Simulation summary

Ca4PdAu (C2/c) | G0W0 from r2SCAN | τe at 2 eV (G₀W₀): 4.3 fs | G0W0 electron inelastic mean free path at 2 eV: 0.9 nm | G0W0 electron inelastic mean free path at 5 eV: 0.2 nm | hot-hole lifetime at 2 eV (G0W0): 3.4 fs | inelastic mean free path (IMFP) of 2 eV holes from G₀W₀: 1.3 nm
TlAl3(BO3)4 (R32) | r2SCAN meta-GGA | dNN(B–O): 1.37 angstrom | dNN(Al–O): 1.87 angstrom | dNN(Tl–O): 2.32 angstrom
lutetium manganite (P6_3cm) | r2SCAN+U | electric field gradient Vzz at Mn: 1.84 ×10²¹ V/m² | quadrupole asymmetry parameter for manganese: 0.09 | absolute value of the nuclear quadrupole coupling constant of manganese: 14.7 MHz | highest nuclear quadrupole resonance frequency of manganese: 4.39 MHz
CrAsSe (P2_13) | r2SCAN meta-GGA | n(Cr 3d) per atom summed over filled states: 4.8 | barycentre of the filled part of the Cr 3d band referenced to the valence band edge Ev: -1.70 eV | n(As 4s) per atom summed over filled states: 1.7 | barycentre of the filled part of the As 4s band referenced to the valence band edge Ev: -10.09 eV | n(As 4p) per atom summed over filled states: 3.6 | barycentre of the filled part of the As 4p band referenced to the valence band edge Ev: -2.33 eV
LiAcCrH6 (P-6m2) | r2SCAN meta-GGA | total magnetic moment per atom: 0.3 μB per atom
HfTaB4 (Immm) | r2SCAN meta-GGA | Fermi-level density of states g(EF) in the presence of SOC: 0.22 per eV per atom | SOC-corrected cohesive energy: 7.26 eV/atom
Ca3Rh4Ge4 (Immm) | r2SCAN meta-GGA | n(Rh 4d) per atom summed over filled states: 8.5 | normalized first moment of the occupied Rh 4d projected density of states about EF: -2.49 eV | n(Ge 4s) per atom summed over filled states: 1.5 | normalized first moment of the occupied Ge 4s projected density of states about EF: -9.01 eV | n(Ge 4p) per atom summed over filled states: 3.1 | normalized first moment of the occupied Ge 4p projected density of states about EF: -3.14 eV
RbMgVCl6 (C2) | r2SCAN+U+rVV10 | onset of opposite-spin states below the top of the valence band: 1.01 eV | conduction band edge splitting ΔEc between spin channels: 1.21 eV
Ge3SSeTe(010) slab (Cm), 9.9 Å thick | DFT (PBEsol) | calculated smallest valence-to-conduction band gap at the same k-point: 0.735 eV
Ba2Mn2O5 (Imma) | r2SCAN+U | total magnetic moment per atom: 0.9 μB per atom
ordered Ba0.25Ca0.75Br2 (R-3m) | r2SCAN+rVV10 | n(Ba 5p) per atom summed over filled states: 6.0 | barycentre of the filled part of the Ba 5p band referenced to the valence band edge Ev: -11.09 eV | n(Br 4p) per atom summed over filled states: 5.7 | barycentre of the filled part of the Br 4p band referenced to the valence band edge Ev: -1.29 eV
Sr2In (Pnma) | r2SCAN meta-GGA | interband contribution to ε2 at 3 eV: 5.3 | interband contribution to ε2 at 5 eV: 3.4
CaPtCuGa2 (I-4m2) | r2SCAN meta-GGA | interband contribution to ε2 at 3 eV: 4.7 | interband contribution to ε2 at 5 eV: 6.7
ordered RuSe0.5S1.5 (P2_1) | HSE06 hybrid DFT | calculated Eg: 1.5 eV
Mg2CoF6 (R3) | r2SCAN+U | ΔE to next VB (same spin): 0.00 eV | energy distance to the opposite-spin VBM: 0.97 eV
Nb2Mn3Ru (P63/mmc) | r2SCAN meta-GGA | V/N: 15 Å³/atom